Simulation summary

Calculations on Al2SF4 (#86) with DFT (r2SCAN) yield a volume of the unit cell of 346.9 Å³ and a number of formula units Z of 4. With DFT (r2SCAN), we obtain for AlPO4 (#9) a unit cell volume (24 atoms) of 373.9 Å³. With hybrid DFT (HSE06), we obtain for LiInF4 (Pbcn) a conventional cell volume (Z = 4) of 282.5 Å³. With DFT (PBE), we obtain for Ga3AlP3As (#8) a unit-cell volume of 344.3 Å³, a number of formula units Z of 2 and a volume per atom of 21.52 Å³. Calculations on ZnZrO3 (R3c) with DFT (r2SCAN) yield a volume of the conventional unit cell (hexagonal axes) of 350.4 Å³ and a number of formula units Z of 6. Calculations on zinc blende ZnS with DFT (LDA) yield a unit-cell volume (Z = 4) of 147.7 Å³. Calculations on BiPd (#194) with DFT (PBEsol) yield a unit cell volume of 88.39 Å³ and a number of atoms in the cell of 4. Calculations on baddeleyite TiO2 with vdW-DF-C09 yield a volume of the conventional unit cell (Z = 4) of 114.8 Å³.